Task: estimate the r2SCAN meta-GGA result for ScPdPtCu in I-4m2.
Answer: plasma frequency ω_p 4.98 eV, Fermi velocity v_F (rms) 7.19 ×10⁵ m/s, electrical resistivity times electron MFP 14.6 ×10⁻¹⁶ Ω m², plasma frequency along the direction where it is lowest 4.52 eV, ħω_p (max) 5.80 eV and resistivity × MFP along the best axis 10.7 ×10⁻¹⁶ Ω m²

Task: estimate the r2SCAN meta-GGA result for Ba5Cu2In in I4/mcm.
Answer: plasma frequency ω_p 1.69 eV, Fermi velocity v_F (rms) 2.22 ×10⁵ m/s, electrical resistivity times electron MFP 41.5 ×10⁻¹⁶ Ω m², plasma frequency along the direction where it is lowest 1.52 eV, ħω_p (max) 1.77 eV and resistivity × MFP along the best axis 37.9 ×10⁻¹⁶ Ω m²

Task: estimate the r2SCAN meta-GGA result for BaSr3Cu in Pm-3m.
Answer: plasma frequency ω_p 2.46 eV, Fermi velocity v_F (rms) 3.61 ×10⁵ m/s and electrical resistivity times electron MFP 33.8 ×10⁻¹⁶ Ω m²

Task: estimate the r2SCAN+rVV10 result for Ba3SrZn2 in P4mm.
Answer: plasma frequency ω_p 3.04 eV, Fermi velocity v_F (rms) 4.09 ×10⁵ m/s, electrical resistivity times electron MFP 23.1 ×10⁻¹⁶ Ω m², plasma frequency along the direction where it is lowest 2.09 eV, ħω_p (max) 3.41 eV and resistivity × MFP along the best axis 18.5 ×10⁻¹⁶ Ω m²